r²SCAN+rVV10 run on Pn-3m Cu2O(111) on Fd-3m Si(111) finished: shortest interfacial contact distance = 1.67 angstrom
r²SCAN+rVV10 run on Ag(110) on a Ca3PN(110) substrate finished: shortest interfacial contact distance = 2.12 angstrom, interface dipole Δ = 2.26 eV
r²SCAN+rVV10 run on trigonal SiO2(01-11) on an AlF3(10-14) substrate finished: shortest interfacial contact distance = 1.59 angstrom
r²SCAN+rVV10 run on I4/mmm MoSi2(001) on Pnma NdBO3(101) finished: shortest interfacial contact distance = 1.72 angstrom, interface dipole Δ = 1.37 eV
r²SCAN+rVV10 run on Ti8C5(01-12) on a TiN(100) substrate finished: shortest interfacial contact distance = 2.06 angstrom
r²SCAN+rVV10 run on P-6m2 MoP(10-10) on I41/amd ThSiO4(110) finished: shortest interfacial contact distance = 1.75 angstrom, interface dipole Δ = 1.59 eV
r²SCAN+rVV10 run on Nb2Se(100) on a SiC2N4(110) substrate finished: shortest interfacial contact distance = 2.06 angstrom, interface dipole Δ = 0.01 eV
r²SCAN+rVV10 run on Au(111) on a rhombohedral Ga2O3(0001) substrate finished: shortest interfacial contact distance = 2.69 angstrom, interface dipole Δ = -0.231 eV
r²SCAN+rVV10 run on Mg(10-11) on a SrAgP(10-10) substrate finished: shortest interfacial contact distance = 2.58 angstrom, interface dipole Δ = 0.352 eV
r²SCAN+rVV10 run on MoP(0001) on an Y2MoO6(110) substrate finished: shortest interfacial contact distance = 2.03 angstrom, interface dipole Δ = -0.76 eV
r²SCAN+rVV10 run on P4/mmm TiAl(101) on Pna21 ZnGeN2(010) finished: shortest interfacial contact distance = 1.94 angstrom, interface dipole Δ = -0.336 eV
r²SCAN+rVV10 run on HfB2(10-11) on a MgO(100) substrate finished: shortest interfacial contact distance = 2.28 angstrom, interface dipole Δ = 1.81 eV
r²SCAN+rVV10 run on CoSi(110) on a c-BN(110) substrate finished: shortest interfacial contact distance = 1.81 angstrom, interface dipole Δ = 0.321 eV
r²SCAN+rVV10 run on I41md NbAs(103) on R-3m KErS2(10-14) finished: shortest interfacial contact distance = 2.61 angstrom, interface dipole Δ = 1.35 eV
r²SCAN+rVV10 run on Ru(0001) on a TaP(001) substrate, fit 2 finished: shortest interfacial contact distance = 2.59 angstrom, ΔΦ (film relative to the substrate) = 0.620 eV
r²SCAN+rVV10 run on P213 RuSi(100) on I-42d SiO2(001) finished: shortest interfacial contact distance = 1.73 angstrom, interface dipole Δ = -1.65 eV
r²SCAN+rVV10 run on MgF2(100) on a trigonal GeO2(10-11) substrate finished: shortest interfacial contact distance = 1.77 angstrom
r²SCAN+rVV10 run on TaO2(110) on a Sr3Ti2O7(001) substrate finished: shortest interfacial contact distance = 1.83 angstrom, interface dipole Δ = 2.19 eV
r²SCAN+rVV10 run on P63/mmc Ti2GaC(0001) on P-3c1 Mg4Ta2O9(0001) finished: shortest interfacial contact distance = 2.05 angstrom, interface dipole Δ = 3.85 eV
r²SCAN+rVV10 run on Fe3Si(111) on a BaSe(100) substrate finished: shortest interfacial contact distance = 2.46 angstrom, interface dipole Δ = 1.53 eV
r²SCAN+rVV10 run on TaSi2(10-10) on a CuAlS2(101) substrate finished: shortest interfacial contact distance = 2.26 angstrom, interface dipole Δ = -0.91 eV
r²SCAN+rVV10 run on Pnma Co2Si(001) on I23 Bi12SiO20(110) finished: shortest interfacial contact distance = 1.69 angstrom, interface dipole Δ = 0.62 eV
r²SCAN+rVV10 run on MgAg(110) on a SiGe(110) substrate finished: shortest interfacial contact distance = 2.57 angstrom, interface dipole Δ = -0.736 eV
r²SCAN+rVV10 run on Ir(111) on a ZrTe(10-11) substrate, fit 2 finished: shortest interfacial contact distance = 2.53 angstrom, ΔΦ (film relative to the substrate) = 2.38 eV